First-principles data

Task: estimate the DFT-PBEsol result for Be2Zn3S5 (space group R3m).
Answer: unit cell volume (hexagonal axes) 516.6 Å³ and number of atoms in the cell 30

Task: estimate the r2SCAN+rVV10 result for Li$_5$YS$_4$ (space group C2/m).
Answer: unit cell volume (20 atoms) 344.4 Å³ and volume per atom 17.22 Å³

Task: estimate the DFT-r2SCAN result for In3Al2Sb5 (space group Cm).
Answer: unit cell volume 654.6 Å³ and number of formula units Z 2

Task: estimate the r2SCAN+SOC result for Ba$_3$In$_2$Ge$_4$ (space group C2/m).
Answer: unit cell volume (Z = 2) 527.1 Å³

Q: What does DFT-HSE06 give for MgCdAgCu (space group F222)?
A: The unit cell volume is 278.0 Å³, the number of formula units Z is 4 and the volume per atom is 17.38 Å³.

Task: estimate the DFT-PBEsol result for hexagonal NbB$_2$.
Answer: unit cell volume (Z = 1) 27.19 Å³

Task: estimate the DFT-r2SCAN result for hcp Tc.
Answer: unit cell volume 28.40 Å³, number of atoms in the cell 2 and volume per atom 14.20 Å³

Task: estimate the DFT-HSE06 result for YInRu2O7 (space group Imma) (remark: not the ground state).
Answer: unit cell volume (44 atoms) 506.0 Å³ and volume per atom 11.50 Å³